With DFT-r2SCAN, we obtain for Ag₈PdB₇C₃₂N₃₂ (space group P1) a density of 2.19 g/cm3, a decomposition energy ΔE_d (compound minus competing phases) of 602 meV/atom and an E_coh per atom of 5.49 eV atom⁻¹.
With DFT-r2SCAN, we obtain for BiLu₃O₆ (space group Ia3̄) a density of 9.40 g/cm3, a decomposition energy ΔE_d (compound minus competing phases) of 42 meV/atom and an E_coh per atom of 6.41 eV atom⁻¹.
Calculations on YBaK₂Se₃I (space group P2₁/m) with DFT-r2SCAN yield a density of 4.01 g/cm3, a decomposition energy ΔE_d (compound minus competing phases) of 71 meV/atom and an E_coh per atom of 4.07 eV atom⁻¹.
With DFT-r2SCAN, we obtain for half-Heusler ZnLiP a density of 3.69 g/cm3, a decomposition energy ΔE_d (compound minus competing phases) of -132 meV/atom and an E_coh per atom of 2.80 eV atom⁻¹.